Calculations on PuTe<sub>2</sub>Se in #63 with r²SCAN+rVV10 yield a formation energy from the elements of -1.14 eV per atom.
With r2SCAN meta-GGA, we obtain for ScPdCuZn intermetallic in #216 a formation energy from the elements of -0.51 eV per atom.
Calculations on Ba2SnO4 in Pbam with MACE-MPA-0 (machine-learned potential) yield a formation energy from the elements of -2.35 eV per atom.
With r²SCAN+rVV10, we obtain for Sn<sub>3</sub>Se<sub>2</sub>I<sub>2</sub> in #12 a formation energy from the elements of -0.45 eV per atom.
With r2SCAN meta-GGA, we obtain for K2Mo3O10 in Pnma a formation energy from the elements of -2.19 eV per atom.
With r²SCAN+D3(BJ), we obtain for HfSnS<sub>4</sub> (hafnium tin sulfide) in #12 a formation energy from the elements of -1.19 eV per atom.
Calculations on NiMn<sub>2</sub>Te<sub>2</sub> (nickel manganese telluride) in #72 with r²SCAN+rVV10 yield a formation energy from the elements of -0.36 eV per atom.
Calculations on TiPd<sub>9</sub>Al<sub>2</sub> intermetallic in #123 with r2SCAN meta-GGA yield a formation energy from the elements of -0.64 eV per atom.
With r2SCAN meta-GGA, we obtain for BaSrNF in #160 a formation energy from the elements of -2.00 eV per atom.
With PET-MAD (a learned potential that was trained on r²SCAN), at its own relaxed structure and not DFT's, we obtain for Heusler Pd<sub>2</sub>ZrAl in #225 a formation energy from the elements of -0.84 eV per atom.
With HSE06 hybrid DFT, we obtain for Sr<sub>2</sub>HgMoO<sub>6</sub> (strontium mercury molybdenum oxide) in #87 a formation energy from the elements of -2.04 eV per atom.
With r2SCAN meta-GGA, we obtain for Be<sub>35</sub>FeSe<sub>36</sub> (beryllium iron selenide) in #1 a formation energy from the elements of -0.82 eV per atom.
Calculations on TiTa<sub>2</sub>Ru intermetallic in #71 with AM05 yield a formation energy from the elements of -0.31 eV per atom.
With r²SCAN+rVV10, we obtain for TlHgI (thallium mercury iodide) in #129 a formation energy from the elements of -0.45 eV per atom.
Calculations on ordered Ga<sub>1.5</sub>Al<sub>0.5</sub>Se<sub>0.5</sub>TeS<sub>1.5</sub> in #8 with PET-OMat-S (machine-learned potential) yield a formation energy from the elements of -0.57 eV per atom.
With DFT (PBEsol), we obtain for WB<sub>4</sub> (tungsten boride) in #194 a formation energy from the elements of -0.27 eV per atom.